## Fe6Ir2RhAu3 (space group C2/m)
GGA-PBEsol results
volume: 13.6 Å³/atom

## RbAcF4 (space group P4/mmm)
r²SCAN results
volume: 19.6 Å³/atom

## Ba3GeO (space group I4/mcm)
r2SCAN+rVV10 results
volume: 30.4 Å³/atom

## NiCoAl (space group Cmcm)
GGA-PBEsol results
volume: 11.3 Å³/atom

## Cu2B2S3Se (space group C2), +1% biaxial strain in the (001) plane
r²SCAN results
volume: 14.9 Å³/atom

## BaCu2GeSe4 (space group I222), -0.75% (001) biaxial strain
PET-MAD-S 1.6+D3(BJ) (machine-learned potential) results
volume: 25.0 Å³/atom

## Mg2GaPN4 (space group Pmn2_1)
PET-OMat-S (machine-learned potential) results
volume: 11.3 Å³/atom

## W8Al3C (space group P422)
GGA-PBEsol results
volume: 14.2 Å³/atom